Simulation summary

AmBS3 [#33] by DFT (r2SCAN) => unit-cell volume (Z = 4) 402.6 Å³
NaNbF6 [#225] by hybrid DFT (HSE06) => cell volume 596.2 Å³, number of atoms in the cell 32, volume per atom 18.63 Å³